Q: What does hybrid DFT (HSE06) give for rhombohedral PdPbF₆ [R-3, #148] (under biaxial strain of +1% in the (0001) plane) (remark: doubtful: it relaxed to a cell whose proportions differ from the given one's by over 8%)?
A: The volume is 19 Å3/atom.

Q: What does DFT (r2SCAN) give for HgCdO2 [C2/m]?
A: The electron Fröhlich coupling constant is 0.863, the electron polaron binding energy is 41 meV, the electron-polaron mass m_pol is 0.43 m0 and the mean longitudinal optical phonon energy is 47 meV.